DFT results

SnP (space group P4/mmm, no. 123) / r2SCAN / smallest phosphorus–phosphorus separation d_min 2.17 angstrom / first-neighbor distance r(Sn–P) 2.81 angstrom
RhRb7O6 (space group Ibam, no. 72) / r2SCAN / first-neighbor distance r(Rh–O) 1.89 angstrom / first-neighbor distance r(Rb–O) 2.71 angstrom
Au4PdZr (space group C2/m, no. 12) / r2SCAN / smallest gold–gold separation d_min 2.82 angstrom / first-neighbor distance r(Zr–Pd) 2.82 angstrom
AuRh2CoSc4 (space group R-3m, no. 166) / r2SCAN / first-neighbor distance r(Sc–Co) 2.72 angstrom / first-neighbor distance r(Sc–Rh) 2.72 angstrom / first-neighbor distance r(Sc–Au) 2.84 angstrom
Pr5Sn4 (space group Pnma) / r2SCAN / smallest tin–tin separation d_min 3.01 angstrom / first-neighbor distance r(Pr–Sn) 3.18 angstrom
BaPdGa (space group P213) / r2SCAN / first-neighbor distance r(Pd–Ga) 2.48 angstrom / first-neighbor distance r(Ba–Pd) 3.11 angstrom
Au2Pd7Ta3 (space group I4/mmm, no. 139) / r2SCAN / smallest palladium–palladium separation d_min 2.78 angstrom / first-neighbor distance r(Ta–Au) 2.78 angstrom / first-neighbor distance r(Ta–Pd) 2.78 angstrom
NiCaF5 (space group C2/c, no. 15) / r²SCAN+U / first-neighbor distance r(Ni–F) 1.78 angstrom / first-neighbor distance r(Ca–F) 2.22 angstrom
GdI2Cl (space group C2/m, no. 12) / r²SCAN+rVV10 / first-neighbor distance r(Gd–Cl) 2.68 angstrom / first-neighbor distance r(Gd–I) 3.05 angstrom
PdCs2F6 (space group Fm-3m, no. 225) / r2SCAN / first-neighbor distance r(Pd–F) 1.92 angstrom / first-neighbor distance r(Cs–F) 3.20 angstrom